DFT results

HSE06+BSE run on monoclinic Al1 B1 N2 (Cm, No. 8), (010) plane strained biaxially by +1%, remaining dimensions unchanged finished: binding energy Eb of the lowest-energy direct exciton = 0.600 eV, index of refraction at 589 nm (excitons included) = 2.303
MS1 run on tetragonal Be1 Ca3 N2 O1 (P4/mmm, No. 123) finished: effective mass of electrons = 0.37 mₑ
r2SCAN run on cubic Ni6 Si1 Ti1 (Fm-3m, No. 225), (111) surface, spin-paired calculation finished: E_surf = 2.20 J m-2
r2SCAN and PBEsol+U run on tetragonal Al1 Cr4 Pd1 S8 (I-4m2, No. 119) finished: highest thickness-shear piezoelectric coupling K² = 0.5 %, highest transverse thin-film piezoelectric coefficient e31,f = 0.20 C/m², energy-harvesting figure of merit FOM_max = 0.32 GPa
r2SCAN run on Zn4Se3S (R3m) finished: heat capacity per unit mass at 300 K = 0.355 kJ/(kg K)
r2SCAN + SOC run on tetragonal Cu1 Ni2 Pd3 (P4/mmm, No. 123) finished: magnetic polarization J (spin only) = 0.39 T
r2SCAN run on monoclinic Ca8 Ga2 Si1 (C2/m, No. 12) finished: calculated E_gap = 0.00 eV
HSE06 run on monoclinic Ag2 Ca1 F8 Sn1 (P2/m, No. 10) finished: calculated smallest valence-to-conduction band separation at the same k-point = 3.23 eV, calculated fundamental gap including spin–orbit effects = 3.18 eV, calculated minimum direct band gap with spin-orbit coupling = 3.18 eV
r2SCAN + SOC run on monoclinic Se8 Ti5 Tl1 (C2/m, No. 12) finished: magnetocrystalline energy = 0.055 meV per magnetic atom, magnetic polarization J (spin only) = 0.16 T
r2SCAN run on tetragonal Sb2 Sc1 Ti3 (I4mm, No. 107) finished: spin contribution to the total magnetic moment with SOC = 1.29 μB per formula unit
r2SCAN+rVV10 run on orthorhombic Ca1 Cs1 H5 Rb2 (Immm, No. 71) finished: D_calc = 2.80 g/cm3, energy above the convex hull of competing phases = 12 meV atom⁻¹, atomization energy per atom = 2.23 eV per atom
r2SCAN+rVV10 run on CsKTi2O12I2 (C2) finished: calculated E_gap = 2.52 eV
PBEsol run on rhombohedral Bi2 Ca1 O6 Zr1 (R3, No. 146) finished: formation energy = -2.33 eV per atom
the RPA on formation and cohesion (on r2SCAN's orbitals) run on orthorhombic As1 Ba1 In1 (Pnma, No. 62) finished: RPA atomization energy per atom = 3.29 eV per atom, RPA formation energy = -0.93 eV per atom
r2SCAN run on hexagonal Au1 C3 Sc4 (P63/mmc, No. 194) finished: average volume per atom = 14.9 Å³ per atom
r2SCAN run on hexagonal Al1 C2 Ge1 Ti4 (P-6m2, No. 187) finished: bulk elastic modulus = 156 GPa
r2SCAN shifted to the HSE06 gap run on tetragonal Cd1 Ge2 Mg1 P4 (I-4, No. 82) finished: refractive index at 589 nm (E ⊥ c) = 3.46, n (E ∥ c, λ = 589 nm) = 3.54
r2SCAN+U+rVV10 run on hexagonal Br3 Mo1 (P63/mcm, No. 193) (remark: without LO-TO splitting) finished: highest phonon wavenumber at q = 0 (without LO–TO splitting) = 259 cm-1
r2SCAN run on KNaSi2O5 (P21/c), at 600 K finished: grain-interior phonon thermal conductivity parallel to a at 100 nm grain size = 2.2 W/(m K), κL along b in a single 100 nm grain = 1.0 W/(m K), intragranular κ_lat along the c axis (grain size 100 nm) = 0.93 W/(m K)
r2SCAN + SOC run on hexagonal In1 S1 Se1 Y1 (P-6m2, No. 187) (remark: The undoped crystal's own electrons and holes change the coefficient by 10 μV/K or more up to 10¹⁸ per cm³ at 900 K, and the second set's often at heavier doping and lower temperature too. Those values hang on the gap, and on giving electrons and holes the same relaxation time. r2SCAN usually makes a gap too narrow. HSE06 gives these bands a gap of 1.16 eV) finished: undoped thermopower at 600 K with ∇T along a = 199 uV/K, undoped thermopower at 900 K with ∇T along a = 152 uV/K, thermoelectric power of the undoped crystal parallel to the c axis at 600 K = 690 uV/K, thermoelectric power of the undoped crystal parallel to the c axis at 900 K = 488 uV/K
r2SCAN+U run on double perovskite Bi2FeCrO6, for T = 300 K finished: grain-interior phonon thermal conductivity parallel to a at 100 nm grain size = 2.5 W/(m K), κL along b in a single 100 nm grain = 2.5 W/(m K), intragranular κ_lat along the c axis (grain size 100 nm) = 2.2 W/(m K)
r2SCAN run on tetragonal Ag1 Ga7 Mg2 (P-4m2, No. 115) finished: Vzz at the Mg nucleus = 0.54 ×10²¹ V/m², (Vxx − Vyy)/Vzz at the Mg site = 0.35, magnitude of the Mg quadrupole coupling constant = 2.59 MHz, highest-frequency Mg NQR line = 0.759 MHz, Vzz at the Ag nucleus = -1.79 ×10²¹ V/m², (Vxx − Vyy)/Vzz at the Ag site = 0.00
PBEsol run on Li2MgZnAs2 (P-4m2) finished: hole effective mass (harmonic mean over directions) = 0.320 mₑ, Voigt–Reuss–Hill shear modulus = 22.78 GPa, VRH Young's modulus = 57.97 GPa, single-crystal elastic constant C11 = 105.0 GPa, single-crystal elastic constant C12 = 3.87 GPa
r2SCAN run on Hf2Ni2Be15 (R-3m) finished: spectral reflectance R(λ) at 450 nm = 48 %, spectral reflectance R(λ) at 550 nm = 56 %, spectral reflectance R(λ) at 633 nm = 61 %, spectral reflectance R(λ) at 650 nm = 61 %
r2SCAN run on Lu0.625Bi0.375VO4 (I41/amd, No. 141), configurationally random alloy finished: mixing enthalpy = 7.1 meV atom⁻¹, alloy interaction parameter = 0.183 eV per shared site, D_calc = 6.29 g/cm3, deviation from Vegard's law, (V − V_Vegard)/V_Vegard = 0.0 %
r2SCAN+rVV10 and r2SCAN run on orthorhombic Ag1 C6 F5 (Cmcm, No. 63) finished: frequency of the most intense Raman mode = 109 cm-1, percent area of the most intense Raman band = 18, absolute Raman scattering efficiency of the strongest line = 120 ×10⁻⁹ per cm per sr, Raman efficiency summed over all modes = 680 ×10⁻⁹ per cm per sr, average high-frequency dielectric constant ε∞ = 3.03
r2SCAN run on Nb5Cu (Cmmm) finished: resistivity–mean free path product along the worst axis = 9.61 ×10⁻¹⁶ Ω m²
HSE06 run on rhombohedral O12 Tl6 U1 (R-3, No. 148) finished: calculated E_gap = 1.42 eV
r2SCAN run on monoclinic ordered Ti2Ga0.5Al0.5 (C2/m, No. 12) finished: bare plasma frequency ωpl = 3.12 eV, RMS Fermi velocity = 3.73 ×10⁵ m/s, resistivity–mean free path product (ρλ) = 20.5 ×10⁻¹⁶ Ω m², min. plasma freq. = 2.20 eV, largest principal value of ωp = 4.12 eV, resistivity × MFP along the best axis = 13.4 ×10⁻¹⁶ Ω m²
PET-OMAD-S (machine-learned potential) run on monoclinic Al1 As2 Ga2 In3 P4 (C2, No. 5) finished: average volume per atom = 23.5 Å³ per atom
r2SCAN run on tetragonal Al1 Au6 Ti2 (P42/mnm, No. 136) finished: reflection dip wavelength λ_dip = 520 nm, R_min at the reflectivity dip = 43 %
LDA run on BiSb3S6 (Pm) finished: average volume per atom = 23.3 Å³ per atom